CuAu2Zn (space group P4/mmm) | r2SCAN meta-GGA | unscreened Drude ħω_p: 9.00 eV | plasmonic quality factor −ε1/ε2 at 633 nm: 5.2 | solar absorptance at zero transmittance: 16 % | luminous transmittance T_lum for a 10 nm thin film: 52 % | width of the hyperbolic region: 0.00 eV | mean imaginary part of the interband dielectric function from 800 to 2500 nm: 13
Pm-3m LaPd3(100) on R-3m NaTlO2(10-14) | r²SCAN+rVV10 (remark: this method failed a lab check: work of separation) | work of separation: 2.61 J m⁻²
intermetallic Rb2LiAlBi2 (space group Ibam), electrons | HSE06 + spin-orbit coupling | maximum S²σ/τ at 300 K for abs(S) ≥ 100 μV/K: 20 ×10¹⁰ W/(m K² s)
intermetallic NbAl (space group Cmmm) | r2SCAN meta-GGA (remark: metallic, and in good metals electrons carry most of the heat) | electronic thermal conductivity from the Wiedemann–Franz law at 300 K: 73 W m⁻¹ K⁻¹ | bulk-to-shear modulus ratio: 2.05 | longitudinal wave velocity: 6.52 km s⁻¹ | shear wave velocity: 3.55 km s⁻¹ | vm: 3.96 km s⁻¹ | θ_Debye: 461 K | κL,min: 1.2 W m⁻¹ K⁻¹
BaU2Te5 (barium uranium telluride) (space group I4/mcm) | r²SCAN+rVV10 | bulk-to-shear modulus ratio: 1.83 | longitudinal wave velocity: 3.02 km s⁻¹ | shear wave velocity: 1.70 km s⁻¹ | vm: 1.89 km s⁻¹ | θ_Debye: 176 K | κL,min: 0.35 W m⁻¹ K⁻¹
C20H20N10NiO2S4 (space group P-1) | r²SCAN+rVV10 | energy above the convex hull: 144 meV atom⁻¹ | cohesive energy of the solid: 4.92 eV atom⁻¹ | theoretical density: 1.79 g/cm^3
R-3m RbPrSe2 (10-14)/P63/mmc MoTe2 (0001) heterojunction | r²SCAN+rVV10 with HSE06 band edges (remark: 4f levels left out) | valence band discontinuity ΔEv (positive if higher in the film): -0.00115 eV | conduction band discontinuity ΔEc (positive if higher in the film): 1.31 eV
intermetallic ScGa2Sn (space group P4/mmm) | r2SCAN meta-GGA | spectral reflectance R(λ) at 450 nm: 63 % | spectral reflectance R(λ) at 550 nm: 71 % | spectral reflectance R(λ) at 633 nm: 70 % | spectral reflectance R(λ) at 650 nm: 70 %